Task: estimate the r²SCAN result for hexagonal ScTiSnC (P6<sub>3</sub>mc).
Answer: nearest neighbours (Ti–C) 2.15 Å, nearest neighbours (Sc–C) 2.27 Å and nearest neighbours (Ti–Sn) 2.98 Å